Q: What does r2SCAN+rVV10 give for NdAl3C3 (R3m) (remark: 4f moments left out)?
A: The net magnetic moment is 0.00 μB per formula unit.

Q: What does DFT (r2SCAN) give for Nd3Pt2 (R-3) (remark: 4f moments left out)?
A: The net magnetic moment is 0.00 μB per formula unit.

Task: estimate the hybrid DFT (HSE06) result for BaSrZnS3 (Pnma).
Answer: net magnetic moment 0.00 μB per formula unit

Task: estimate the DFT (r2SCAN) result for La3AlTiS7 (P63) (remark: the magnetic order is undecided).
Answer: net magnetic moment 2.00 μB per formula unit

Q: What does r2SCAN+rVV10 give for YCl3 (C2/m)?
A: The net magnetic moment is 0.00 μB per formula unit.

Q: What does DFT (PBEsol) give for Li2CuSbSe4 (I-42m)?
A: The net magnetic moment is 0.00 μB per formula unit.

Q: What does r2SCAN+U give for SrCuMg30O32 (P4/mmm)?
A: The net magnetic moment is 0.00 μB per formula unit.

Task: estimate the DFT (r2SCAN) result for MgNi3O6 (C2/m) (remark: the magnetic order is undecided).
Answer: net magnetic moment 2.0 μB per formula unit

Task: estimate the hybrid DFT (HSE06) result for CdThMo3O12 (P63/m).
Answer: net magnetic moment 0.00 μB per formula unit

Q: What does HSE06+D3 give for AgZn2GaS4 (I-42m)?
A: The net magnetic moment is 0.00 μB per formula unit.

Q: What does PBE0 give for Li5OBr3 (Immm)?
A: The net magnetic moment is 0.00 μB per formula unit.

Task: estimate the r2SCAN+rVV10 result for BaSrMgSb2 (Cmc21).
Answer: net magnetic moment 0.00 μB per formula unit

Task: estimate the DFT (r2SCAN) result for KYPt4 (F-43m).
Answer: net magnetic moment 0.00 μB per formula unit

Task: estimate the DFT (r2SCAN) result for CsCl-type LaTl (Pm-3m).
Answer: net magnetic moment 0.00 μB per formula unit

Task: estimate the optB86b-vdW result for TaMo2 (I4/mmm).
Answer: net magnetic moment 0.00 μB per formula unit

Task: estimate the r2SCAN+rVV10 result for Pt2Au3GeTe12 (P2/m).
Answer: net magnetic moment 0.00 μB per formula unit